Crystal	Symmetry	Case	Theory	Remark	Result
CsSmSe2	R-3m	-	r2SCAN+rVV10	-	n-type DOS effective mass 1.2 m0; conduction-band effective DOS at 300 K 3.3e+19 per cm³; energy separation between the two lowest conduction bands 2.14 eV; hole eff. mass 0.75 m0; hole DOS effective mass 1.5 m0; valence-band effective DOS at 300 K 4.7e+19 per cm³
Co	Fm-3m	at 300 K	r2SCAN meta-GGA	-	phonon frequency below which 50% of the heat is carried 180 cm⁻¹; phonon frequency below which 90% of the heat is carried 231 cm⁻¹
Pt9Cu3B5	P-62m	-	r2SCAN meta-GGA	-	unscreened Drude plasma energy 3.11 eV; minimum unscreened plasma energy over polarizations 2.03 eV; plasmonic figure of merit −ε′/ε″ at 633 nm 0.21; solar absorptivity of the opaque material 41 %; visible light transmittance of a 10 nm film 26 %; average interband contribution to Im(ε) in the 800–2500 nm range 44
ordered Ga1.5Al0.5O3	R-3	Si incorporated on the Ga sublattice (SiGa), growth environment most conducive to this defect, lattice site 6c (0, 0, 0.07)	r2SCAN with HSE06 band edges	-	defect formation energy E^f for a mid-gap Fermi level -0.22 eV
NbRu2Mo3	Amm2	-	GGA-PBEsol	without LO-TO splitting	highest Γ-point phonon frequency 252 cm⁻¹
CaMg2Rh	Pnma	-	r2SCAN meta-GGA	-	electron-phonon coupling strength 0.25; relative contribution of the three lowest phonon branches to λ 19 %; critical temperature for superconductivity 0.00 K; anisotropic superconducting transition temperature 0.00 K; Sommerfeld constant γ including the electron-phonon factor (1 + λ) 5.7 mJ/(K² mol of formula units); N(EF) for both spins 0.49 per eV per atom
ScPd6Sb	P4/mmm	-	r2SCAN meta-GGA	-	bulk resistivity at room temperature 35.0 μΩ-cm
SrPd3Sn	Imma	-	r2SCAN meta-GGA	-	Fermi-level DOS including spin-orbit effects 0.44 per eV per atom
InSe3	P1	electrons	r2SCAN+SOC	The undoped crystal's own electrons and holes change the coefficient by 10 μV/K or more up to 10¹⁸ per cm³ at 900 K, and the second set's often at heavier doping and lower temperature too. Those values hang on the gap, and on giving electrons and holes the same relaxation time. r2SCAN usually makes a gap too narrow. HSE06 gives these bands a gap of 1.40 eV	largest ratio of power factor to scattering time at 300 K 6.0 ×10¹⁰ W/(m K² s); largest ratio of power factor to scattering time at 600 K 16 ×10¹⁰ W/(m K² s); largest ratio of power factor to scattering time at 900 K 24 ×10¹⁰ W/(m K² s)
In4Sb3N	P-43m	-	r2SCAN meta-GGA	-	mass per unit volume 5.96 g cm⁻³; decomposition energy ΔEd (compound minus competing phases) 221 meV/atom; cohesive energy 2.74 eV atom⁻¹; electronic density of states at the Fermi level N(EF) 0.34 per eV per atom
NaMgTl	P4/nmm	-	r2SCAN meta-GGA	-	net spin moment 0.00 μ_B/atom
MgPtIn5	P4/mmm	-	r2SCAN meta-GGA	-	energy width ΔE of the hyperbolic window 0.00 eV; average interband contribution to Im(ε) in the 800–2500 nm range 72
RaHfO3	Pm-3m	-	r2SCAN meta-GGA	-	electronic part of the relative permittivity at the r²SCAN level 4.40
Na2SrUTe4	I-4m2	-	r2SCAN+rVV10	-	per-atom electron population of the occupied U(6d) states 2.4; per-atom electron population of the occupied U(5f) states 3.0; VBM-referenced center of mass of the occupied U 5f partial DOS -0.59 eV; per-atom electron population of the occupied Te(5s) states 1.7; VBM-referenced center of mass of the occupied Te 5s partial DOS -10.09 eV; per-atom electron population of the occupied Te(5p) states 4.9
FeNiZn2	P4/mmm	-	r2SCAN+SOC	-	Ni orbital magnetic moment (spin quantization axis along c) -0.003 μ_B; Ni orbital magnetic moment (spin quantization axis along a) 0.005 μ_B
Cu6TiGeS8	F-43m	-	r2SCAN meta-GGA	-	average Cu Bader charge 0.61 e; average Ti Bader charge 1.77 e; average Ge Bader charge 1.33 e; average S Bader charge -0.84 e